SnCsCl₂Br (P4/mmm)
functional: DFT (PBEsol)
cell volume: 176.8 Å³
number of formula units Z: 1
volume per atom: 35.35 Å³

CdMgTe₂ (R3m)
functional: DFT-LDA
cell volume (hexagonal axes): 389.0 Å³
number of atoms in the cell: 12

InPd₂Y₂ (P4/mbm)
functional: PET-OMAD-S (machine-learned potential)
cell volume: 213.1 Å³
number of atoms in the cell: 10

ZnCdS₂ (P3m1)
functional: PET-OMAD-S (machine-learned potential)
cell volume: 87.60 Å³
number of formula units Z: 1

Al15Sn8MoO32 (P1)
functional: r2SCAN meta-GGA
cell volume: 800.2 Å³
number of formula units Z: 1

Mn₃Sb₂ (R3̄m)
functional: SevenNet-l3i5 (machine-learned potential)
cell volume (hexagonal axes, 30 atoms): 462.7 Å³

CaPd(BO3)2 (R-3)
functional: r2SCAN meta-GGA
cell volume (hexagonal axes, Z = 3): 316.5 Å³

C₁₄H₂₀MnN₂S₁₀ (P1̄)
functional: r2SCAN+D3(BJ)
cell volume (Z = 1): 600.4 Å³

indium hydroxide (R3̄)
functional: r2SCAN+D3
cell volume (hexagonal axes): 753.5 Å³
number of atoms in the cell: 84

Zn₃AsCl₂Br (Pm)
functional: MACE-MPA-0 (machine-learned potential)
cell volume: 197.2 Å³
number of formula units Z: 1

GaZrAg₂ (I4/mmm)
functional: r2SCAN meta-GGA
cell volume (Z = 2): 144.6 Å³

trizinc diantimonide (P3̄m1)
functional: MACE-MPA-0 (machine-learned potential)
cell volume (5 atoms): 114.4 Å³
volume per atom: 22.88 Å³

V₂ZnSr₃O₉ (P3̄m1)
functional: PBE+U
cell volume (15 atoms): 182.2 Å³
volume per atom: 12.15 Å³

Hg₂Ag₃NaGe₂S₈ (P4̄)
functional: r2SCAN meta-GGA
cell volume (16 atoms): 377.8 Å³

MoY₂O₅ (Pnma)
functional: r2SCAN meta-GGA
cell volume: 361.9 Å³
number of atoms in the cell: 32

SnRb₂H₅F (I4mm)
functional: r2SCAN meta-GGA
cell volume (Z = 2): 315.1 Å³